tetragonal Ti4Fe5Ga in P4/mmm, tetragonal by DFT-r2SCAN → C11 367 GPa, C12 78.4 GPa, C13 81.8 GPa, C33 365 GPa, C44 92.0 GPa, C66 105 GPa
Sc2Au in Pnma by DFT-r2SCAN → C11 116 GPa, C12 61.5 GPa, C13 66.9 GPa, C22 147 GPa, C23 73.0 GPa, C33 161 GPa
orthorhombic Ba2BiAlS5 in Cmc21, orthorhombic by r2SCAN+rVV10 and r2SCAN → C11 96.6 GPa, C12 30.3 GPa, C13 37.0 GPa, C22 66.6 GPa, C23 36.1 GPa, C33 62.3 GPa
monoclinic Sr3Mg2Ag4 in C2/m, monoclinic by DFT-r2SCAN → C46 1.7 GPa